Calculated properties

| crystal | space group | functional | result |
|---|---|---|---|
| Ni3In2Sn | R32 | SevenNet-l3i5 (machine-learned potential) | cell volume V (hexagonal axes) 636.1 Å³; number of atoms in the cell 36 |
| Ac₂S₂Te | P3̄m1 | DFT (PBEsol) | unit cell volume 160.4 Å³; number of atoms in the cell 5 |
| SiTe | Cmc2₁ | DFT-LDA | unit-cell volume 216.2 Å³; number of atoms in the cell 8 |
| ScGaAlN₃ | Imm2 | DFT (PBE) | volume of the unit cell 120.0 Å³; number of formula units Z 2; volume per atom 10.00 Å³ |
| ordered InAs₀.₂₅P₀.₇₅ | Cm | GFN1-xTB (tight binding) | conventional cell volume (16 atoms) 431.1 Å³ |
| CuNbO3 | Cmcm | MACE-MPA-0 (machine-learned potential) | conventional cell volume (40 atoms) 463.3 Å³ |
| Nb2Mo3 | C2/m | DFT (PBEsol) | cell volume 160.9 Å³; number of formula units Z 2; volume per atom 16.09 Å³ |
| La₃TaS₇ | Cmcm | r2SCAN meta-GGA | volume of the unit cell 1070 Å³; number of atoms in the cell 44 |
| CaF2-type CoSi₂ | - | DFT (PBE) | volume of the unit cell 153.8 Å³; number of atoms in the cell 12 |
| hexagonal beta-CuSCN | - | r²SCAN+rVV10 | cell volume V (8 atoms) 133.1 Å³ |
| BiInTa₂O₈ | P2/c | r2SCAN meta-GGA | unit-cell volume (24 atoms) 305.3 Å³; volume per atom 12.72 Å³ |
| C₄O₂S₄ | P2₁/c | rVV10 | volume of the unit cell (Z = 2) 329.7 Å³ |